## Fe₂RuI₈ (iron ruthenium iodide) (No. 12)
r²SCAN+U+rVV10 results
zz component of the Fe electric-field-gradient tensor in its principal axis system: 3.08 ×10²¹ V/m²
ηQ(Fe): 0.51
zz component of the Ru electric-field-gradient tensor in its principal axis system: -7.94 ×10²¹ V/m²
ηQ(Ru): 0.91
Ru quadrupolar coupling constant CQ (absolute value): 88.3 MHz
highest Ru NQR frequency: 23.7 MHz

## Sc₃PdIn₃Ge₂ (scandium palladium indium germanide) (No. 189)
r²SCAN results
zz component of the Sc electric-field-gradient tensor in its principal axis system: -0.05 ×10²¹ V/m²
ηQ(Sc): 0.66
Sc quadrupolar coupling constant CQ (absolute value): 0.272 MHz
highest Sc NQR frequency: 0.056 MHz
zz component of the Pd electric-field-gradient tensor in its principal axis system: -0.19 ×10²¹ V/m²
ηQ(Pd): 0.00

## Pd2ZrAl (P63/mmc)
r²SCAN results
zz component of the Pd electric-field-gradient tensor in its principal axis system: -3.88 ×10²¹ V/m²
ηQ(Pd): 0.00
Pd quadrupolar coupling constant CQ (absolute value): 61.9 MHz
highest Pd NQR frequency: 18.6 MHz
zz component of the Zr electric-field-gradient tensor in its principal axis system: -7.67 ×10²¹ V/m²
ηQ(Zr): 0.00

## CaCr₃(BO₃)₄ (No. 155)
r²SCAN+U results
zz component of the Ca electric-field-gradient tensor in its principal axis system: -1.53 ×10²¹ V/m²
ηQ(Ca): 0.00
Ca quadrupolar coupling constant CQ (absolute value): 1.51 MHz
highest Ca NQR frequency: 0.323 MHz
zz component of the Cr electric-field-gradient tensor in its principal axis system: 3.82 ×10²¹ V/m²
ηQ(Cr): 0.35

## YSc2AgO (P4/mmm)
r²SCAN results
zz component of the O electric-field-gradient tensor in its principal axis system: -0.52 ×10²¹ V/m²
ηQ(O): 0.00
O quadrupolar coupling constant CQ (absolute value): 0.319 MHz
highest O NQR frequency: 0.096 MHz

## Ag₈Zn₃Al₂ intermetallic (No. 12)
r²SCAN results
zz component of the Al electric-field-gradient tensor in its principal axis system: 1.37 ×10²¹ V/m²
ηQ(Al): 0.74
Al quadrupolar coupling constant CQ (absolute value): 4.85 MHz
highest Al NQR frequency: 1.34 MHz

## RbCaBiCl₆ (rubidium calcium bismuth chloride) (No. 163)
r²SCAN+rVV10 results
zz component of the Cl electric-field-gradient tensor in its principal axis system: 8.17 ×10²¹ V/m²
ηQ(Cl): 0.42
Cl quadrupolar coupling constant CQ (absolute value): 16.1 MHz
highest Cl NQR frequency: 8.31 MHz

## SrNb₅O₁₃ (strontium niobium oxide) (No. 57)
r²SCAN results
zz component of the Sr electric-field-gradient tensor in its principal axis system: 10.4 ×10²¹ V/m²
ηQ(Sr): 0.76
Sr quadrupolar coupling constant CQ (absolute value): 76.7 MHz
highest Sr NQR frequency: 12.2 MHz